DFT results

Compound & Space group & Method & Real part of the dielectric constant at a wavelength of 633 nm & Optical dielectric constant (imaginary part, 633 nm) \\
\hline
Cu7As & Fm-3m & r2SCAN meta-GGA & -16 & 12 \\